Computed values

DFT (r2SCAN) predicts that NiRuZnGe (nickel ruthenium zinc germanide) (space group Pmmm) has a width of hyperbolic range of 0.00 eV and a mean interband ε2 from 800 to 2500 nm of 24.

DFT (r2SCAN) gives BaIrIn₃ intermetallic (space group I4mm) a width of hyperbolic range of 0.00 eV and a mean interband ε2 from 800 to 2500 nm of 35.

DFT (r2SCAN) gives SrIrAl intermetallic (space group P4/nmm) a width of hyperbolic range of 0.00 eV and a mean interband ε2 from 800 to 2500 nm of 32.

DFT (r2SCAN) gives ZnGaAl4 (space group Cmcm) a width of hyperbolic range of 0.00 eV and a mean interband ε2 from 800 to 2500 nm of 97.

DFT (r2SCAN) predicts that YSn₂Ge (yttrium tin germanide) (space group P4/mmm) has a width of hyperbolic range of 0.00 eV and a mean interband ε2 from 800 to 2500 nm of 53.

DFT (r2SCAN) gives ZnIn₅ intermetallic (space group C2/m) a width of hyperbolic range of 0.00 eV and a mean interband ε2 from 800 to 2500 nm of 46.

DFT (r2SCAN) gives Y₂NiIr₂ intermetallic (space group Immm) a width of hyperbolic range of 0.00 eV and a mean interband ε2 from 800 to 2500 nm of 38.

DFT (r2SCAN) gives Mg2Ag5 (space group C2/c) a width of hyperbolic range of 0.00 eV and a mean interband ε2 from 800 to 2500 nm of 39.